First-principles data

r2SCAN meta-GGA run on In9Cu4Sc11 (space group Cmmm) finished: enthalpy of formation = -0.49 eV per atom